r2SCAN run on Ba3AuIn3Ge2 [P-62m] finished: Drude plasma frequency = 2.43 eV, root mean square (RMS) electron velocity on the Fermi surface = 4.37 ×10⁵ m/s, electrical resistivity times electron MFP = 41.7 ×10⁻¹⁶ Ω m², minimum plasma frequency = 2.10 eV, Drude plasma energy (maximum over directions) = 2.99 eV, figure of merit ρλ along the optimal transport axis = 30.0 ×10⁻¹⁶ Ω m²
r2SCAN run on YbFeGe [C2/m] finished: Drude plasma frequency = 2.25 eV, root mean square (RMS) electron velocity on the Fermi surface = 1.88 ×10⁵ m/s, electrical resistivity times electron MFP = 19.4 ×10⁻¹⁶ Ω m², minimum plasma frequency = 1.68 eV, Drude plasma energy (maximum over directions) = 2.89 eV, figure of merit ρλ along the optimal transport axis = 12.3 ×10⁻¹⁶ Ω m²
r2SCAN run on ScZrNiRu [F-43m] finished: Drude plasma frequency = 4.11 eV, root mean square (RMS) electron velocity on the Fermi surface = 4.23 ×10⁵ m/s, electrical resistivity times electron MFP = 12.9 ×10⁻¹⁶ Ω m²
r2SCAN run on RhPt3Cu2 [P4/mmm] finished: Drude plasma frequency = 6.23 eV, root mean square (RMS) electron velocity on the Fermi surface = 5.13 ×10⁵ m/s, electrical resistivity times electron MFP = 7.58 ×10⁻¹⁶ Ω m², minimum plasma frequency = 5.30 eV, Drude plasma energy (maximum over directions) = 6.64 eV, figure of merit ρλ along the optimal transport axis = 6.60 ×10⁻¹⁶ Ω m²
r2SCAN run on SrMn2P4 [I4/mmm] finished: Drude plasma frequency = 1.33 eV, root mean square (RMS) electron velocity on the Fermi surface = 1.86 ×10⁵ m/s, electrical resistivity times electron MFP = 57.5 ×10⁻¹⁶ Ω m², minimum plasma frequency = 0.97 eV, Drude plasma energy (maximum over directions) = 1.47 eV, figure of merit ρλ along the optimal transport axis = 48.8 ×10⁻¹⁶ Ω m²
r2SCAN run on UFe2Si2 [I4/mmm] finished: Drude plasma frequency = 3.61 eV, root mean square (RMS) electron velocity on the Fermi surface = 4.14 ×10⁵ m/s, electrical resistivity times electron MFP = 18.4 ×10⁻¹⁶ Ω m², minimum plasma frequency = 3.29 eV, Drude plasma energy (maximum over directions) = 4.18 eV, figure of merit ρλ along the optimal transport axis = 14.7 ×10⁻¹⁶ Ω m²
r2SCAN run on SrAu4Ga [Cmcm] finished: Drude plasma frequency = 4.93 eV, root mean square (RMS) electron velocity on the Fermi surface = 8.00 ×10⁵ m/s, electrical resistivity times electron MFP = 17.0 ×10⁻¹⁶ Ω m², minimum plasma frequency = 4.02 eV, Drude plasma energy (maximum over directions) = 5.64 eV, figure of merit ρλ along the optimal transport axis = 13.6 ×10⁻¹⁶ Ω m²
r2SCAN run on ZrTaC2 [P4/mmm] finished: Drude plasma frequency = 6.42 eV, root mean square (RMS) electron velocity on the Fermi surface = 8.38 ×10⁵ m/s, electrical resistivity times electron MFP = 10.2 ×10⁻¹⁶ Ω m², minimum plasma frequency = 6.29 eV, Drude plasma energy (maximum over directions) = 6.67 eV, figure of merit ρλ along the optimal transport axis = 9.48 ×10⁻¹⁶ Ω m²